DFT results

When LiBeP in P4/nmm is calculated with r²SCAN, the 1D u_rms(Li) at 0 K is 0.097 Å, the 1D u_rms(Be) at 0 K is 0.069 Å and the 1D u_rms(P) at 0 K is 0.049 Å.
When Sr2CaTe3 in Immm is calculated with r2SCAN+rVV10, the 1D u_rms(Sr) at 0 K is 0.045 Å, the 1D u_rms(Ca) at 0 K is 0.057 Å and the 1D u_rms(Te) at 0 K is 0.041 Å.
When Ta4Ni2C in Fd-3m is calculated with r²SCAN, the 1D u_rms(Ta) at 0 K is 0.028 Å, the 1D u_rms(Ni) at 0 K is 0.041 Å and the 1D u_rms(C) at 0 K is 0.048 Å.
We ran r²SCAN on Al4GeO8 in C2/m and found that its 1D u_rms(Al) at 0 K is 0.042 Å, its 1D u_rms(Ge) at 0 K is 0.032 Å and its 1D u_rms(O) at 0 K is 0.050 Å.
We ran r2SCAN+rVV10 on trigonal SbI3 and found that its 1D u_rms(Sb) at 0 K is 0.047 Å and its 1D u_rms(I) at 0 K is 0.050 Å.
When BaY2Se4 in Pnma is calculated with r2SCAN+rVV10, the 1D u_rms(Ba) at 0 K is 0.039 Å, the 1D u_rms(Y) at 0 K is 0.041 Å and the 1D u_rms(Se) at 0 K is 0.043 Å.
When KSnPS4 in P2_1/c is calculated with r²SCAN, the 1D u_rms(K) at 0 K is 0.078 Å, the 1D u_rms(Sn) at 0 K is 0.048 Å, the 1D u_rms(P) at 0 K is 0.052 Å and the 1D u_rms(S) at 0 K is 0.064 Å.
When orthorhombic Mn2B in Fddd is calculated with r²SCAN, the 1D u_rms(Mn) at 0 K is 0.036 Å and the 1D u_rms(B) at 0 K is 0.058 Å.